{"formula": "La₂PtNiB₂N₂", "sg": "P4̄m2, no. 115", "xc": "GGA-PBEsol", "unit cell volume [Å³]": 107.1, "number of formula units Z": 1, "volume per atom [Å³]": 13.39}
{"formula": "MgSrO₄", "sg": "I422, no. 97", "xc": "MACE-MPA-0 (machine-learned potential)", "unit cell volume (12 atoms) [Å³]": 143.4}
{"formula": "Rb2PbCoF6", "sg": "C2/m", "xc": "r2SCAN+U", "unit cell volume (20 atoms) [Å³]": 348.0}
{"formula": "Y₂GaSnGe", "sg": "Cm, no. 8", "xc": "HSE", "unit-cell volume [Å³]": 235.0, "number of formula units Z": 2}
{"formula": "Ni₅Co₂Cu₄", "sg": "Cm, no. 8", "xc": "GGA-PBEsol", "cell volume [Å³]": 235.8, "number of formula units Z": 2}
{"formula": "Ni₅AlSeS", "sg": "Cmcm, no. 63", "xc": "rev-vdW-DF2", "volume of the unit cell [Å³]": 449.5, "number of atoms in the cell": 32, "volume per atom [Å³]": 14.05}
{"formula": "Zr₆Co₁₆Ge₇", "sg": "Fm3̄m, no. 225", "xc": "r²SCAN", "volume of the unit cell (Z = 4) [Å³]": 1551, "volume per atom [Å³]": 13.37}
{"formula": "Cd₃B₂Sn₃C₂", "sg": "P6̄m2, no. 187", "xc": "SevenNet-l3i5 (machine-learned potential)", "unit cell volume [Å³]": 182.4, "number of atoms in the cell": 10}
{"formula": "TiNi₄Pt₅", "sg": "P4/mmm, no. 123", "xc": "EAM (force field)", "conventional cell volume [Å³]": 132.8, "number of formula units Z": 1}
{"formula": "ScV2N2Cl", "sg": "P-6m2", "xc": "GGA-PBEsol", "volume of the unit cell (Z = 1) [Å³]": 71.63}
{"formula": "Ag₂CoAlS₄", "sg": "C2, no. 5", "xc": "GGA-PBEsol", "unit cell volume [Å³]": 317.3, "number of formula units Z": 2, "volume per atom [Å³]": 19.83}
{"formula": "HfZrTiSiSe₈", "sg": "I4̄, no. 82", "xc": "GGA-PBEsol", "conventional cell volume [Å³]": 525.8, "number of formula units Z": 2}
{"formula": "C₁₆H₈N₂", "sg": "P1̄, no. 2", "xc": "r2SCAN+rVV10", "conventional cell volume (Z = 1) [Å³]": 260.0}
{"formula": "Mg₃HfTi₂N₆", "sg": "C2/m, no. 12", "xc": "r²SCAN", "volume of the unit cell [Å³]": 246.4, "number of formula units Z": 2}
{"formula": "Pd2Pt3Al3", "sg": "Immm", "xc": "r²SCAN", "unit cell volume (16 atoms) [Å³]": 232.0}
{"formula": "AlB2", "sg": "P6/mmm", "xc": "r²SCAN", "unit cell volume [Å³]": 25.29, "number of formula units Z": 1}
{"formula": "CdI2-type HfTe₂", "xc": "r2SCAN+D3(BJ)", "volume of the conventional unit cell [Å³]": 92.42, "number of formula units Z": 1}
{"formula": "SnAl₂", "sg": "Pnnm, no. 58", "xc": "r²SCAN", "unit cell volume (Z = 2) [Å³]": 142.4, "volume per atom [Å³]": 23.74}
{"formula": "Ga2AlAs2Sb", "sg": "P3m1", "xc": "GGA-PBEsol", "conventional cell volume (6 atoms) [Å³]": 148.0}
{"formula": "TaNiAl₂", "sg": "I4̄m2, no. 119", "xc": "DFT-LDA", "cell volume V [Å³]": 111.8, "number of formula units Z": 2}
{"formula": "CuGaI₄", "sg": "I4̄, no. 82", "xc": "HSE", "conventional cell volume [Å³]": 484.3, "number of atoms in the cell": 12, "volume per atom [Å³]": 40.36}
{"formula": "Ti4S5", "sg": "I4/m", "xc": "r²SCAN", "unit cell volume [Å³]": 296.3, "number of atoms in the cell": 18}
{"formula": "SnGeCSe", "sg": "R3m, no. 160", "xc": "GGA-PBEsol", "conventional cell volume (hexagonal axes) [Å³]": 257.1, "number of formula units Z": 3}
{"formula": "VW₂Mo₂", "sg": "R3̄m, no. 166", "xc": "r²SCAN", "volume of the unit cell (hexagonal axes) [Å³]": 229.2, "number of atoms in the cell": 15}
{"formula": "ScMoN2", "sg": "R-3m", "xc": "r²SCAN", "unit-cell volume (hexagonal axes) [Å³]": 126.2, "number of atoms in the cell": 12, "volume per atom [Å³]": 10.52}
{"formula": "Ca3VS4", "sg": "Pm-3m", "xc": "GGA-PBEsol", "unit cell volume [Å³]": 163.4, "number of formula units Z": 1}
{"formula": "HfTi₂ZrSi₄", "sg": "Pmmm, no. 47", "xc": "r²SCAN", "volume of the unit cell [Å³]": 128.4, "number of formula units Z": 1}
{"formula": "Zr₂Co₃Ga", "sg": "P6₃/mmc, no. 194", "xc": "r²SCAN", "unit cell volume [Å³]": 176.2, "number of formula units Z": 2}
{"formula": "quartz-type GaAsO₄", "xc": "optB88-vdW", "unit cell volume (18 atoms) [Å³]": 247.9, "volume per atom [Å³]": 13.77}
{"formula": "Co₂FeCd", "sg": "P4/mmm, no. 123", "xc": "MACE-MPA-0 (machine-learned potential)", "unit-cell volume [Å³]": 54.17, "number of formula units Z": 1}
{"formula": "PtFe₂", "sg": "P3̄m1, no. 164", "xc": "MACE-MPA-0 (machine-learned potential)", "cell volume [Å³]": 41.22, "number of formula units Z": 1}
{"formula": "SrAgSi", "sg": "P6₃/mmc, no. 194", "xc": "optPBE-vdW", "unit cell volume [Å³]": 154.3, "number of formula units Z": 2}